Simulation summary

Task: estimate the r2SCAN meta-GGA result for intermetallic Nb2V5W4 (space group No. 2).
Answer: nearest neighbours (V–V) 2.59 Å, nearest neighbours (V–W) 2.59 Å, nearest neighbours (W–W) 2.68 Å and nearest neighbours (Nb–Nb) 2.69 Å

Q: What does r2SCAN+rVV10 give for Pd3PtIn2Te6 (palladium platinum indium telluride) (space group No. 164)?
A: The absorption of a small sphere in water (400 to 700 nm) is 16 μm²/μm³ and the absorption of a small sphere in water (700 to 1350 nm) is 3.5 μm²/μm³.

Task: estimate the r2SCAN meta-GGA result for Bi2TiO5 (bismuth titanium oxide) (space group No. 36).
Answer: rms displacement at 298 K (O, a) 0.121 Å, rms displacement at 298 K (O, b) 0.114 Å and rms displacement at 298 K (O, c) 0.116 Å

Q: What does HSE06 hybrid DFT give for K3AlGa2O6 (potassium aluminum gallium oxide) (space group No. 12)?
A: The calculated smallest direct gap is 5.568 eV and the hole mass (harmonic mean over directions) is 1.568 m_e.

Task: estimate the r2SCAN meta-GGA result for La5Ir2Cu (space group I4/mcm).
Answer: states at the Fermi level per eV per atom of its element (La 5d) 1.23, states at the Fermi level per eV per atom of its element (La 4f) 0.13, states at the Fermi level per eV per atom of its element (Ir 5d) 0.28 and states at the Fermi level per eV per atom of its element (Cu 3d) 0.085

Task: estimate the r2SCAN meta-GGA result for Nb5Mo3 (space group P4/mmm) (-1.6% uniaxial strain along [001]).
Answer: lattice constant a 3.245 Å, lattice constant c 12.81 Å, density 9.261 g/cm³, mean distance to the nearest neighbour 2.771 Å, shortest distance from Nb to its first shell of neighbours 2.762 Å and longest distance from Nb to its first shell of neighbours 3.269 Å

Task: estimate the r2SCAN meta-GGA result for BaNi2Ge (barium nickel germanide) (space group No. 59).
Answer: rms displacement along one axis at 298 K (Ba) 0.119 Å, rms displacement along one axis at 298 K (Ni) 0.097 Å and rms displacement along one axis at 298 K (Ge) 0.097 Å

Task: estimate the r2SCAN+rVV10 result for BaGa2Cl8 (barium gallium chloride) (space group No. 13).
Answer: energy above hull 0.0 meV/atom, cohesive energy 3.57 eV/atom and density 2.86 g/cm³

Q: What does r2SCAN meta-GGA give for TiTa (space group P4/nmm)?
A: The permittivity at 633 nm (ε1) is -4.8 and the permittivity at 633 nm (ε2) is 10.

Task: estimate the r2SCAN meta-GGA result for Y3ScO6 (yttrium scandium oxide) (space group No. 148).
Answer: bulk modulus 157 GPa

Q: What does r2SCAN meta-GGA give for Hf3Rh (space group P4/mmm)?
A: The volume is 19.5 Å³ per atom.

Task: estimate the HSE06 hybrid DFT result for Ni5LiP (space group P4/mmm) (+1.5% uniaxial strain along [110]) (remark: doubtful: the cells may be in different spin or electronic states, so their differences needn't come from the stated change).
Answer: density of states within about 0.2 eV of the Fermi level 0.302 states/eV per atom, spin polarisation near the Fermi level -20.50 %, largest spin moment on one atom 0.919 μB, energy relative to the unstrained cell -7.595 meV/atom and uniaxial stress, positive in tension 2.367 GPa

Q: What does r2SCAN meta-GGA give for In6N3P2As (space group No. 25)?
A: The volume is 17.1 Å³ per atom.

Task: estimate the r2SCAN meta-GGA result for SrAg2PbF8 (strontium silver lead fluoride) (space group No. 47).
Answer: nearest neighbours (Pb–F) 2.14 Å, nearest neighbours (Ag–F) 2.40 Å and nearest neighbours (Sr–F) 2.43 Å

Task: estimate the r2SCAN meta-GGA result for Y3Ni2Ge3 (yttrium nickel germanide) (space group No. 63).
Answer: bulk modulus 102 GPa

Q: What does r2SCAN meta-GGA give for K2AuBr2Cl2 (space group No. 65) (-0.5% biaxial strain in the (001) plane)?
A: The lowest optical phonon at the zone centre (negative if imaginary) is 47.88 cm⁻¹.

Task: estimate the DFT (PBEsol) result for a Ge substitutional on Sn (Ge_Sn) in intermetallic Cu2Sn (space group No. 129) (1 in 8).
Answer: substitution energy 0.30 eV

Q: What does r2SCAN meta-GGA give for intermetallic Sc5MgIr4 (space group No. 123)?
A: The states at the Fermi level is 0.37 per eV per atom.

Task: estimate the r2SCAN meta-GGA result for SrHfGe2O7 (space group No. 5).
Answer: volume 13.8 Å³ per atom

Q: What does PBEsol+U give for AuTaO3 (gold tantalum oxide) (space group No. 167)?
A: The calculated smallest direct gap is 1.159 eV.

Task: estimate the r2SCAN+rVV10 with HSE06 band edges result for P42/mnm GeO2(110) on F-43m ZnSe(110).
Answer: valence offset (film less substrate) -3.65 eV and conduction offset (film less substrate) -2.24 eV

Task: estimate the r2SCAN meta-GGA result for lithium strontium phosphate (space group No. 169).
Answer: mean on site force constant (Li) 89 N/m, mean on site force constant (Sr) 111 N/m, mean on site force constant (P) 1023 N/m and mean on site force constant (O) 324 N/m

Q: What does HSE06+BSE give for LiTlZrF6 (space group P312) (+1.5% biaxial strain in the (0001) plane)?
A: The binding energy of the lowest direct exciton is 2.048 eV, the energy of the lowest bright exciton is 5.006 eV and the refractive index at 589 nm with excitons is 1.690.

Task: estimate the r2SCAN meta-GGA result for Ag2BeSnS4 (silver beryllium tin sulfide) (space group No. 121).
Answer: formation energy -0.51 eV per atom

Task: estimate the r2SCAN meta-GGA result for a neutral N vacancy in Hf6ON2 (space group P-31m) (N-rich).
Answer: formation energy 3.48 eV

Q: What does r2SCAN+rVV10 give for Bi2AlSe4Br (space group No. 12)?
A: The hole density of states mass is 0.81 m_e, the effective density of valence states at 300 K is 1.8e+19 per cm³ and the distance to the next valence band is 0.19 eV.

Task: estimate the r2SCAN meta-GGA result for Sc4RuAg3 (space group P4/mmm).
Answer: shear modulus 38.3 GPa, Young's modulus 102 GPa, Poisson ratio 0.33, density 6.62 g/cm³, hydrostatic bulk modulus 99.5 GPa and universal anisotropy index 0.32

Task: estimate the DFT (PBEsol) result for TiTaGaC (titanium tantalum gallium carbide) (space group No. 164) (+3% biaxial strain in the (0001) plane).
Answer: volume 14.2 Å³ per atom

Q: What does HSE06 hybrid DFT give for zinc silicon nitride (space group No. 122)?
A: The calculated least direct gap is 4.77 eV, the density is 4.92 g/cm³ and the energy above competing phases is 10 meV/atom.

Task: estimate the r2SCAN meta-GGA result for LiRhS2 (lithium rhodium sulfide) (space group No. 164).
Answer: rms displacement along one axis at 298 K (Li) 0.152 Å, rms displacement along one axis at 298 K (Rh) 0.069 Å and rms displacement along one axis at 298 K (S) 0.080 Å

Q: What does r2SCAN+rVV10 give for C9H10O4 (space group P-1)?
A: The electron effective mass is 3.80 electron masses.

Q: What does r2SCAN meta-GGA give for RbHgScF6 (space group P312)?
A: The volume is 19.2 Å³ per atom.